formula	symmetry	theory	Poisson's ratio (Hill average)	longitudinal speed of sound in a polycrystal [km/s]	transverse speed of sound in a polycrystal [km/s]	elastic Debye temperature [K]
cubic ZrRu3B	Pm-3m, cubic	GGA-PBEsol	0.252	6.824	3.928	544.0
cubic HfCu4Zn	F-43m, cubic	GGA-PBEsol	0.301	4.923	2.628	369.9